First-principles data

Calculations on the (100) surface of Cs2TcBr4I2 (space group I4/mmm) (15.5 Å film) with HSE06 yield a work function of 5.77 eV. With r²SCAN, we obtain for the (111) facet of GaSi₂₃ (space group Pm-3n, cubic) (Si-terminated, with Ga and 3 Si beneath) a work function of 4.86 eV. Calculations on the (010) facet of Rh₈Zn₅B₄ (space group Cmmm, orthorhombic) (terminated by 2 Rh, with Rh beneath) with r²SCAN yield a work function of 4.42 eV. With r²SCAN, we obtain for the (10-11) facet of YAl₃Ge₃ (space group R-3, rhombohedral) a work function of 4.30 eV. With r²SCAN, we obtain for the (0001) surface of Zr6FeAl2 (space group P-62m) (ending in Zr3Al2 over Zr3Fe) a work function of 3.55 eV. Calculations on the (105) facet of ScCo₂Si₂ (space group I4/mmm, tetragonal) (spin polarisation off) with r²SCAN yield a work function of 4.19 eV. With HSE06, we obtain for lead at the indium position (Pb_In) in a sheet of InSbSe₃ (site fraction 1/4) (remark: doubtful) a work function of 5.63 eV. With r²SCAN, we obtain for the (010) facet of Pt₅In (space group Cmmm, orthorhombic) (11.9 Å thick film) a work function of 5.53 eV. With r²SCAN, we obtain for the (210) facet of Li₂AuSn (space group F-43m, cubic) a work function of 3.82 eV. Calculations on the (100) facet of LaScPt₂Zn (space group I-4m2, tetragonal) (8.1 Å thick film) with r²SCAN yield a work function of 3.39 eV. With r²SCAN, we obtain for the (11-28) facet of MoRuP₂ (space group P6₃/mmc, hexagonal) a work function of 4.78 eV. Calculations on the (11-20) facet of Mn₂ZnC (space group R-3m, rhombohedral) (4.2 Å thick film) with r²SCAN (remark: doubtful) yield a work function of 3.89 eV. With r²SCAN, we obtain for the (100) facet of Heusler Ru₂MnGa (terminated by 2 Ru, with MnGa beneath) a work function of 4.10 eV. Calculations on the (100) facet of schreibersite (Fe₂NiP) (8.9 Å thick film) with LDA yield a work function of 4.62 eV. With r²SCAN, we obtain for the (0001) facet of Rh₃GaBi₂ (space group P-62m, hexagonal) a work function of 4.22 eV. With PBEsol, we obtain for the (11-20) surface of SrMg2Pt (space group R3m) (11.5 Å film) a work function of 3.15 eV.